Calculated properties

* LaSb in No. 123: rSCAN (remark: doubtful: it includes the strain energy of another functional's geometry) total-energy difference E − E_Pm-3m -18.23 meV per atom